Computed values

Task: estimate the AMSET without the carriers' screening of phonons (r²SCAN's bands fitted to HSE06's, with spin-orbit coupling) result for stibnite Sb2S3 [Pnma].
Answer: share of polar phonons in the pure crystal's scattering of holes at 600 K 95 %, ratio of the best axis's peak power factor with holes at 600 K by AMSET to the worst axis's at that doping 4.2, peak power factor with holes at 600 K by AMSET along the best axis 7.5 μW/(cm K²), conductivity with 10¹⁹ holes per cm³ at 600 K by AMSET 6 S/cm and mobility with 10¹⁹ holes per cm³ at 600 K by AMSET 4 cm²/(V s)

Task: estimate the AMSET without the carriers' screening of phonons (r²SCAN's bands fitted to HSE06's, with spin-orbit coupling) result for Ba3BiN [P63/mmc].
Answer: share of polar phonons in the pure crystal's scattering of holes at 600 K 99 %, ratio of the best axis's peak power factor with holes at 600 K by AMSET to the worst axis's at that doping 1.8, peak power factor with holes at 600 K by AMSET along the best axis 5.3 μW/(cm K²), conductivity with 10¹⁹ holes per cm³ at 600 K by AMSET 42 S/cm and mobility with 10¹⁹ holes per cm³ at 600 K by AMSET 26 cm²/(V s)